When Ir2ZrIn (I4/mmm, no. 139) is calculated with DFT (r2SCAN), the energy above hull (E_hull) is 0.0 meV/atom, the E_coh per atom is 6.31 eV/atom, the DOS at the Fermi level is 0.23 per eV per atom, the unrenormalized Sommerfeld coefficient γ0 is 2.20 mJ/(mol K²), the calculated density is 14.35 g/cc and the formation energy with SOC is -0.707 eV/atom.